r²SCAN+rVV10 run on barium thiosilicate (Pnma, orthorhombic) finished: cell volume V = 746.5 Å³, number of atoms in the cell = 28, volume per atom = 26.66 Å³
DFT-r2SCAN run on Mg₂SeS (Pmc2₁, orthorhombic) finished: unit cell volume = 194.5 Å³, number of formula units Z = 2, volume per atom = 24.31 Å³
PET-OMat-S (machine-learned potential) run on Al₉PdAg₅ (R3, rhombohedral) finished: volume of the unit cell (hexagonal axes) = 800.9 Å³, number of atoms in the cell = 45
DFT (LDA) run on InHS (P1̄, triclinic) finished: unit cell volume = 120.7 Å³, number of atoms in the cell = 6, volume per atom = 20.12 Å³
DFT-r2SCAN run on MgBa₂S₂Br₂ (Fmmm, orthorhombic) finished: unit cell volume = 822.1 Å³, number of formula units Z = 4
r²SCAN+U run on MnCuBO₃ (P1, triclinic) finished: volume of the unit cell (12 atoms) = 139.0 Å³
DFT-PBEsol run on Al₄CuNiRh₂ (Amm2, orthorhombic) finished: conventional cell volume = 204.6 Å³, number of formula units Z = 2
DFT-PBEsol run on ZnMgAsF (P6̄m2, hexagonal) finished: conventional cell volume (4 atoms) = 74.38 Å³